Simulation summary

Compound; Symmetry; Functional; Net magnetic moment [μB/formula unit]
K3CrV2O8; P-3m1; DFT (r2SCAN); 0.00